Simulation summary

crystal & space group & functional & result \\
\hline
Sc2LaTl3Te6 & #12 & r²SCAN+rVV10 & quadrupole coupling size (Sc) 2.17 MHz; highest NQR line (Sc) 0.418 MHz \\
Ta2MnS6 & #2 & r²SCAN+rVV10 & quadrupole coupling size (Ta) 664 MHz; highest NQR line (Ta) 131 MHz \\
BaCaAg3 & Cmcm & DFT (r2SCAN) & quadrupole coupling size (Ca) 0.318 MHz; highest NQR line (Ca) 0.064 MHz \\
ordered RhGa0.5Al0.5 & #51 & DFT (r2SCAN) & quadrupole coupling size (Al) 0.575 MHz; highest NQR line (Al) 0.156 MHz \\
Mn3Mo2Si & #166 & DFT (r2SCAN) & quadrupole coupling size (Mn) 20.8 MHz; highest NQR line (Mn) 5.71 MHz; field gradient Vzz (Si) -3.23 ×10²¹ V/m²; field gradient's asymmetry (Si) 0.01 \\
InPdGd & #189 & DFT (r2SCAN) & quadrupole coupling size (In) 68.8 MHz; highest NQR line (In) 11.4 MHz \\
TlCsGeSe2S & #2 & r²SCAN+rVV10 & quadrupole coupling size (S) 23.9 MHz; highest NQR line (S) 12.7 MHz \\
LaIrSi-type PtBaAs & - & r²SCAN+rVV10 & quadrupole coupling size (As) 31.8 MHz; highest NQR line (As) 15.9 MHz \\